DFT results

## B5N4Sb (#82)
GFN1-xTB (tight binding) results
wavenumber of the lowest-lying optical phonon at the Brillouin zone centre (negative if imaginary): 287.0 cm^-1